r2SCAN with HSE06 band edges run on Cu2MgSiSe4 in Pmn21, Si vacancy, in the growth that favours it most (remark: further charges may be stable) finished: formation energy at the VBM for charge state +2 = 2.64 eV, formation energy at the VBM for charge state +1 = 2.92 eV, formation energy at the VBM for charge state -2 = 4.97 eV, formation energy at the VBM for charge state -3 = 6.78 eV, formation energy at the VBM for charge state -4 = 9.07 eV
r2SCAN with HSE06 band edges run on TlTaS₃ in Pnma, F-for-S substitution (FS), site 4c at 0.25 0.25 0.79, in the growth that favours it most finished: formation energy at the VBM for charge state +1 = -0.73 eV, formation energy at the VBM for charge state 0 = 0.36 eV, formation energy at the VBM for charge state -1 = 2.08 eV
r2SCAN with HSE06 band edges run on tetragonal SrHfO3 in I4/mcm, Hf on Sr's site, in the growth that favours it most (remark: The perfect crystal gains by a distortion that a defect or a carrier set off in another calculation, so it is probably unstable at 0 K, and these numbers are for the undistorted form) finished: formation energy at the VBM for charge state +2 = -6.67 eV, formation energy at the VBM for charge state 0 = 3.41 eV, formation energy at the VBM for charge state -1 = 8.71 eV, formation energy at the VBM for charge state -2 = 14.16 eV
r2SCAN with HSE06 band edges run on hexagonal InGaO₃, Ga self-interstitial (Gaᵢ), in the growth that favours it most (remark: further charges may be stable) finished: formation energy at the VBM for charge state +3 = -4.49 eV, formation energy at the VBM for charge state +2 = -1.66 eV, formation energy at the VBM for charge state +1 = 1.17 eV
r2SCAN with HSE06 band edges run on Mg₂Ti₃O₈ in P6₃mc, Al-for-Mg substitution (AlMg), site 2b at 1/3 2/3 0.39, in the growth that favours it most (remark: further charges may be stable) finished: formation energy at the VBM for charge state +1 = -3.90 eV
r2SCAN with HSE06 band edges run on Cs(NH₃)NH₂ in Pnma, N vacancy (VN), site 4c at 0.49 0.25 0.74, in equilibrium with the phases into which the crystal would decompose (remark: further charges may be stable) finished: formation energy at the VBM for charge state +1 = -1.86 eV, formation energy at the VBM for charge state 0 = 1.95 eV
r2SCAN with HSE06 band edges run on Cd2GeSiP4 in I-4, As on Si's site, in the growth that favours it most finished: formation energy at the VBM for charge state +1 = 0.26 eV, formation energy at the VBM for charge state 0 = 1.64 eV, formation energy at the VBM for charge state -1 = 3.29 eV
r2SCAN+rVV10 with HSE06 band edges run on MgBe₂Te₃ in Cc, Al-for-Be substitution (AlBe), site 4a at 0.5 0.24 0.99, in the growth that favours it most finished: formation energy at the VBM for charge state +1 = -1.09 eV, formation energy at the VBM for charge state -1 = 3.57 eV
r2SCAN with HSE06 band edges run on monoclinic Cu₂SnS₃, H in an interstitial position (Hᵢ), in the growth that favours it most (remark: further charges may be stable) finished: formation energy at the VBM for charge state +1 = 1.01 eV, formation energy at the VBM for charge state -1 = 2.31 eV
r2SCAN+rVV10 with HSE06 band edges run on AgIn₂SbTe₂ in Cmc2₁, Sn-for-In substitution (SnIn), in the growth that favours it most finished: formation energy at the VBM for charge state +1 = 0.49 eV, formation energy at the VBM for charge state 0 = 0.75 eV, formation energy at the VBM for charge state -1 = 1.06 eV
r2SCAN with HSE06 band edges run on K2Zn(H2P2O7)2·2H2O in P-1, Zn on K's site, in the growth that favours it most finished: formation energy at the VBM for charge state +1 = -1.20 eV, formation energy at the VBM for charge state 0 = 3.04 eV, formation energy at the VBM for charge state -1 = 7.83 eV
r2SCAN with HSE06 band edges run on ullmannite-type BiIrS, Se-for-S substitution (SeS), in the growth that favours it most finished: formation energy at the VBM for charge state 0 = 0.08 eV
r2SCAN with HSE06 band edges run on Mg2GeSiN4 in Pmn21, N vacancy, site 2a at 0 0.64 0.65, in the growth that favours it most (remark: further charges may be stable) finished: formation energy at the VBM for charge state +2 = -0.09 eV, formation energy at the VBM for charge state +1 = 0.17 eV, formation energy at the VBM for charge state 0 = 3.04 eV, formation energy at the VBM for charge state -1 = 6.44 eV
r2SCAN+rVV10 with HSE06 band edges run on LaAs₂ in P2₁/c, Sn-for-As substitution (SnAs), site 4e at 0.28 0.62 0.45, in the growth that favours it most finished: formation energy at the VBM for charge state +1 = 1.44 eV, formation energy at the VBM for charge state 0 = 1.22 eV, formation energy at the VBM for charge state -1 = 1.38 eV
r2SCAN with HSE06 band edges run on NaSi in C2/c, As on Si's site, site 8f at 0.06 0.2 0.69, in the growth that favours it most finished: formation energy at the VBM for charge state +1 = 0.35 eV, formation energy at the VBM for charge state 0 = 1.31 eV, formation energy at the VBM for charge state -1 = 2.78 eV
r2SCAN with HSE06 band edges run on LaPdSbO₆ in P312, Si-for-Sb substitution (SiSb), in equilibrium with the phases into which the crystal would decompose (remark: further charges may be stable) finished: formation energy at the VBM for charge state 0 = 2.37 eV, formation energy at the VBM for charge state -1 = 3.61 eV
r2SCAN with HSE06 band edges run on BiIrSe in P2₁3, Ir vacancy (VIr), in the growth that favours it most (remark: further charges may be stable) finished: formation energy at the VBM for charge state 0 = 2.40 eV, formation energy at the VBM for charge state -1 = 2.70 eV, formation energy at the VBM for charge state -2 = 3.15 eV, formation energy at the VBM for charge state -3 = 3.98 eV
r2SCAN with HSE06 band edges run on Sr₂ZnS₃ in Pnma, Zn-on-Sr antisite (ZnSr), site 4c at 0.24 0.25 0.96, in the growth that favours it most (remark: further charges may be stable) finished: formation energy at the VBM for charge state +2 = 0.52 eV, formation energy at the VBM for charge state 0 = 1.35 eV, formation energy at the VBM for charge state -1 = 4.14 eV, formation energy at the VBM for charge state -2 = 7.38 eV
r2SCAN with HSE06 band edges run on Fe2TiSi in Fm-3m, Si vacancy, in the growth that favours it most (remark: further charges may be stable) finished: formation energy at the VBM for charge state -4 = 7.48 eV
r2SCAN+rVV10 with HSE06 band edges run on C₁₁H₁₀O₃ in P2₁, N-for-O substitution (NO), site 2a at 0.21 1.0 0.91, in equilibrium with the phases into which the crystal would decompose finished: formation energy at the VBM for charge state +1 = 2.66 eV, formation energy at the VBM for charge state 0 = 2.03 eV, formation energy at the VBM for charge state -1 = 3.67 eV
r2SCAN with HSE06 band edges run on Bi₂Si₃O₉ in P6₃/m, Bi vacancy (VBi), in the growth that favours it most (remark: further charges may be stable) finished: formation energy at the VBM for charge state +1 = 6.48 eV, formation energy at the VBM for charge state -1 = 7.68 eV, formation energy at the VBM for charge state -2 = 8.83 eV, formation energy at the VBM for charge state -3 = 11.07 eV
r2SCAN+rVV10 with HSE06 band edges run on 2H-MoS₂, F in an interstitial position (Fᵢ), in the growth that favours it most (remark: further charges may be stable) finished: formation energy at the VBM for charge state +1 = 2.13 eV, formation energy at the VBM for charge state -1 = 2.46 eV
r2SCAN with HSE06 band edges run on Sr(OH)₂ in Pnma, Sr self-interstitial (Srᵢ), in the growth that favours it most (remark: further charges may be stable) finished: formation energy at the VBM for charge state +2 = -4.51 eV, formation energy at the VBM for charge state 0 = 5.53 eV
r2SCAN+rVV10 with HSE06 band edges run on GeSb2Te4 in R3m, Ni on Ge's site, in the growth that favours it most finished: formation energy at the VBM for charge state +1 = 1.30 eV, formation energy at the VBM for charge state 0 = 1.08 eV, formation energy at the VBM for charge state -1 = 1.18 eV, formation energy at the VBM for charge state -2 = 1.28 eV
r2SCAN with HSE06 band edges run on RbZn(HSeO3)2Cl in P2/c, Cl vacancy, in the growth that favours it most finished: formation energy at the VBM for charge state +1 = -1.33 eV, formation energy at the VBM for charge state 0 = 2.85 eV, formation energy at the VBM for charge state -1 = 7.10 eV
r2SCAN+rVV10 with HSE06 band edges run on HgCd₂Te₃ in Cmc2₁, Cd vacancy (VCd), in the growth that favours it most (remark: further charges may be stable) finished: formation energy at the VBM for charge state +4 = 2.22 eV, formation energy at the VBM for charge state +3 = 1.72 eV, formation energy at the VBM for charge state +2 = 1.47 eV, formation energy at the VBM for charge state +1 = 1.70 eV, formation energy at the VBM for charge state 0 = 1.44 eV, formation energy at the VBM for charge state -1 = 1.85 eV
r2SCAN with HSE06 band edges run on wurtz-stannite Ag₂CdSiS₄, Sr-for-Ag substitution (SrAg), in the growth that favours it most (remark: further charges may be stable) finished: formation energy at the VBM for charge state +1 = 0.35 eV
r2SCAN+rVV10 with HSE06 band edges run on ordered W₀.₅Mo₀.₅S₂ in P6̄m2, S-on-W antisite (SW), in the growth that favours it most finished: formation energy at the VBM for charge state +1 = 3.71 eV, formation energy at the VBM for charge state 0 = 3.42 eV, formation energy at the VBM for charge state -1 = 4.34 eV, formation energy at the VBM for charge state -2 = 5.77 eV
r2SCAN+rVV10 with HSE06 band edges run on C₇H₁₀Al₃FNO₁₂P₃ in P1̄, H vacancy (VH), site 2i at 0.07 0.42 0.41, in equilibrium with the phases into which the crystal would decompose finished: formation energy at the VBM for charge state 0 = 2.45 eV, formation energy at the VBM for charge state -1 = 6.73 eV
r2SCAN with HSE06 band edges run on B-type Sc2O3 in C2/m, interstitial O, in the growth that favours it most finished: formation energy at the VBM for charge state +2 = 1.11 eV, formation energy at the VBM for charge state +1 = 1.89 eV, formation energy at the VBM for charge state 0 = 2.74 eV, formation energy at the VBM for charge state -1 = 5.47 eV, formation energy at the VBM for charge state -2 = 7.22 eV
r2SCAN with HSE06 band edges run on Na₂Ga₂GeO₆ in C2/m, Ga-on-Ge antisite (GaGe), in the growth that favours it most (remark: further charges may be stable) finished: formation energy at the VBM for charge state 0 = 1.62 eV, formation energy at the VBM for charge state -1 = 3.08 eV
r2SCAN with HSE06 band edges run on YOF in P2₁/c, S-for-F substitution (SF), in the growth that favours it most (remark: further charges may be stable) finished: formation energy at the VBM for charge state +3 = -2.51 eV, formation energy at the VBM for charge state 0 = 2.37 eV, formation energy at the VBM for charge state -1 = 4.23 eV